DFT results

1. ScAgSbS4 in No. 74: r2SCAN Ag-site Vzz 1.10 ×10²¹ V/m², quadrupole asymmetry parameter for silver 0.86, Sc-site Vzz 0.87 ×10²¹ V/m², quadrupole asymmetry parameter for scandium 0.85, modulus of the scandium nuclear quadrupole coupling e²Qq/h 4.61 MHz, position of the highest-frequency peak in the scandium NQR spectrum 0.912 MHz
2. Mo3TiB4 in No. 38: r2SCAN Ti-site Vzz -0.69 ×10²¹ V/m², quadrupole asymmetry parameter for titanium 0.81, modulus of the titanium nuclear quadrupole coupling e²Qq/h 4.13 MHz, position of the highest-frequency peak in the titanium NQR spectrum 0.823 MHz